DFT results

compound & method & remark & result \\
\hline
Ba0.5Pb0.5Hf0.75Sn0.25O3/YLuO3 heterojunction (substrate: Ba0.5Pb0.5Hf0.75Sn0.25O3(001)) & a dielectric-dependent hybrid + SOC & - & Ev(Ba0.5Pb0.5Hf0.75Sn0.25O3) - Ev(YLuO3) -0.278 eV; theoretical band gap of Ba0.5Pb0.5Hf0.75Sn0.25O3 4.521 eV; theoretical band gap of YLuO3 6.213 eV \\
Na0.5Ag0.5NbO3/LaAlO3 heterojunction (substrate: Na0.5Ag0.5NbO3(001)) & a dielectric-dependent hybrid + SOC & - & Ev(Na0.5Ag0.5NbO3) - Ev(LaAlO3) 0.636 eV; theoretical band gap of Na0.5Ag0.5NbO3 2.486 eV; theoretical band gap of LaAlO3 5.332 eV \\
SrZr0.75Sn0.25O3/BiScO3 heterojunction (substrate: BiScO3(001)) & a dielectric-dependent hybrid + SOC & - & Ev(SrZr0.75Sn0.25O3) - Ev(BiScO3) -1.391 eV; theoretical band gap of SrZr0.75Sn0.25O3 6.402 eV; theoretical band gap of BiScO3 3.488 eV \\
Hg0.3125Cd0.3125Mg0.375Se/GaSb heterojunction (substrate: GaSb(110)) & HSE06 + SOC & - & Ev(Hg0.3125Cd0.3125Mg0.375Se) - Ev(GaSb) -1.378 eV; theoretical band gap of Hg0.3125Cd0.3125Mg0.375Se 1.426 eV; theoretical band gap of GaSb 0.593 eV \\
YScO3/NaNbO3 heterojunction (substrate: NaNbO3(001)) & a dielectric-dependent hybrid + SOC & - & Ev(YScO3) - Ev(NaNbO3) 0.152 eV; theoretical band gap of YScO3 6.875 eV; theoretical band gap of NaNbO3 3.531 eV \\
β-Al1.25In0.25Ga0.5O3/β-Al0.5In0.25Ga1.25O3 heterojunction (substrate: β-Al0.75Ga1.25O3(001)) & a dielectric-dependent hybrid + SOC & this method failed a lab check: barrier for holes & Ev(β-Al1.25In0.25Ga0.5O3) - Ev(β-Al0.5In0.25Ga1.25O3) -0.263 eV \\
β-Al1.25Ga0.75O3/β-Ga2O3 heterojunction (substrate: β-Al1.25Ga0.75O3(010)) & a dielectric-dependent hybrid + SOC & this method failed a lab check: barrier for holes & Ev(β-Al1.25Ga0.75O3) - Ev(β-Ga2O3) -0.0649 eV \\
Ba0.5Pb0.5TiO3/KTaO3 on NdScO3(001) & a dielectric-dependent hybrid + SOC & - & Ev(Ba0.5Pb0.5TiO3) - Ev(KTaO3) 0.847 eV; theoretical band gap of Ba0.5Pb0.5TiO3 2.615 eV; theoretical band gap of KTaO3 3.717 eV \\
BiLuO3/Ba0.5Pb0.5HfO3 heterojunction (substrate: BiLuO3(001)) & a dielectric-dependent hybrid + SOC & - & Ev(BiLuO3) - Ev(Ba0.5Pb0.5HfO3) 0.487 eV; theoretical band gap of BiLuO3 3.557 eV; theoretical band gap of Ba0.5Pb0.5HfO3 4.529 eV \\